First-principles data

Task: estimate the r2SCAN meta-GGA result for HfCuAu4 in C2/m.
Answer: hull distance 63 meV per atom, cohesive energy per atom 4.29 eV atom⁻¹, total DOS at the Fermi energy 0.46 per eV per atom, bare linear specific-heat coefficient γ_b 6.54 mJ/(mol K²), crystallographic density D_x 16.62 g/cm³ and DFT+SOC formation energy -0.319 eV atom⁻¹

Task: estimate the PBEsol+DMFT result for Co5Cu in Cmmm.
Answer: γ 171.78 mJ/(mol K²)

Q: What does PET-OMat, harmonic, at constant volume, on a structure that the potential relaxed and DFT didn't give for As4HfNi4 in I41/amd?
A: The harmonic heat capacity at 298 K by a learned potential is 211.5 J/(mol K).

Q: What does r2SCAN meta-GGA give for GaIrO4 in P21/c?
A: The hull distance is 0.0 meV per atom, the cohesive energy per atom is 4.90 eV atom⁻¹, the total DOS at the Fermi energy is 0.09 per eV per atom, the bare linear specific-heat coefficient γ_b is 1.20 mJ/(mol K²), the crystallographic density D_x is 8.72 g/cm³ and the DFT+SOC formation energy is -1.368 eV atom⁻¹.

Q: What does r2SCAN meta-GGA give for In3Pd2Y in Immm?
A: The hull distance is 64 meV per atom, the cohesive energy per atom is 3.90 eV atom⁻¹, the total DOS at the Fermi energy is 0.49 per eV per atom, the bare linear specific-heat coefficient γ_b is 6.96 mJ/(mol K²) and the crystallographic density D_x is 8.31 g/cm³.

Q: What does r2SCAN meta-GGA give for cubic perovskite CsHgF3 in Pm-3m?
A: The vib. entropy (50 K) is 38.5 J/(mol K), the vib. entropy (100 K) is 92.0 J/(mol K), the vib. entropy (200 K) is 163.5 J/(mol K), the vib. entropy (298 K) is 209.5 J/(mol K), the vib. entropy (600 K) is 294.0 J/(mol K) and the vib. entropy (1000 K) is 357.5 J/(mol K).

Task: estimate the r2SCAN meta-GGA result for Ge2Ru2Th in I4/mmm.
Answer: hull distance 0.0 meV per atom, cohesive energy per atom 6.00 eV atom⁻¹, total DOS at the Fermi energy 0.45 per eV per atom, bare linear specific-heat coefficient γ_b 5.35 mJ/(mol K²), crystallographic density D_x 10.56 g/cm³ and DFT+SOC formation energy -0.745 eV atom⁻¹

Q: What does r2SCAN meta-GGA give for Al2Au2Bi in I4/mmm?
A: The hull distance is 105 meV per atom, the cohesive energy per atom is 3.48 eV atom⁻¹, the total DOS at the Fermi energy is 0.32 per eV per atom, the bare linear specific-heat coefficient γ_b is 3.75 mJ/(mol K²), the crystallographic density D_x is 10.87 g/cm³ and the DFT+SOC formation energy is -0.233 eV atom⁻¹.